| compound | space group | system | theory | remark | result |
|---|---|---|---|---|---|
| Sr2AgTe3 | No. 63 | - | r²SCAN+rVV10 | - | DOS(EF) 0.63 per eV per atom |
| Mo3NiB3 | Cmcm | (130) surface | RPBE | - | adsorption energy of atomic hydrogen at the GGA-RPBE level -0.85 eV; RPBE adsorption energy of OH -1.17 eV; RPBE ΔΔE_ads (H − OH) 0.32 eV |
| YRh6Sb4 | P-6m2 | - | r²SCAN | - | partial DOS of Y 4d states at EF per eV and Y atom 0.47; partial DOS of Rh 4d states at EF per eV and Rh atom 0.60; partial DOS of Sb 5s states at EF per eV and Sb atom 0.018; partial DOS of Sb 5p states at EF per eV and Sb atom 0.26 |
| Ba2TiO4 (010) covered by Cu2ZnSiTe4 (103) | - | - | r²SCAN+rVV10 with HSE06 band edges | - | band offset VBM(Cu2ZnSiTe4) − VBM(Ba2TiO4) 2.69 eV; band offset CBM(Cu2ZnSiTe4) − CBM(Ba2TiO4) -2.19 eV |
| Mg4Pd5Sn | No. 123 | - | r²SCAN | - | EFG tensor eigenvalue Vzz for Sn -9.00 ×10²¹ V/m²; quadrupole asymmetry parameter for tin 0.00 |
| AuSb2H4F16 | P-1 | - | r²SCAN+rVV10 | - | single-crystal elastic constant C11 30.6 GPa; single-crystal elastic constant C12 17.5 GPa; single-crystal elastic constant C13 18.0 GPa; single-crystal elastic constant C22 26.3 GPa; single-crystal elastic constant C23 8.6 GPa; single-crystal elastic constant C33 50.0 GPa |
| La2Mg3Ag2 | No. 12 | - | r²SCAN | - | magnetic moment on the lanthanum atom 0.05 Bohr magnetons |
| Sr4Pt9Al13 | No. 187 | - | r²SCAN | metallic, and in good metals electrons carry most of the heat | K/μ 2.67; P-wave velocity VP 4.50 km s⁻¹; transverse elastic wave velocity vt 2.25 km s⁻¹; average sound speed v_avg 2.52 km s⁻¹; θD 283 K; κph,min 0.71 W/(m K) |
| aluminum orthovanadate | No. 2 | O interstitial | r²SCAN with HSE06 band edges | - | acceptor ionization energy (−/0) 2.52 eV; Ec − ε(−/0) 2.20 eV; ε(2−/−) − Ev 2.70 eV; Ec − ε(2−/−) 2.02 eV |
| Ni3Pd | No. 25 | - | HSE06 | - | calculated bandgap energy 0.00 eV |
| RaGaSnH | P3m1 | - | r²SCAN with spin–orbit coupling | - | valence-band spin splitting Δv 0.00 meV; spin-orbit-induced spin splitting in the conduction band 0.00 meV; spin-splitting parameter α of the conduction band 0.28 eV Å |
| ZrClI3 | P63mc | - | HSE06+D3 | - | calculated smallest valence-to-conduction band gap at the same k-point 3.720 eV |
| zinc-blende gallium(III) arsenide | - | Sn replacing Ga complexed with Zn replacing Ga | r²SCAN | - | lowest energy found at a separation of 5.67 Å relative to the nearest-neighbor pair (charge state 0) 0.08 eV |
| caesium dimolybdate | No. 12 | - | r²SCAN+rVV10 | - | mean atoms-in-molecules (AIM) basin volume for Cs 36.7 Å³; mean atoms-in-molecules (AIM) basin volume for Mo 11.9 Å³; mean atoms-in-molecules (AIM) basin volume for O 20.0 Å³ |
| EuBr3·6H2O | No. 13 | - | r²SCAN+rVV10 | - | calculated min. direct gap 0.30 eV |
| Sc4CS2 | No. 65 | - | r²SCAN | - | single-crystal elastic constant C44 60.9 GPa; single-crystal elastic constant C55 87.7 GPa; single-crystal elastic constant C66 59.1 GPa |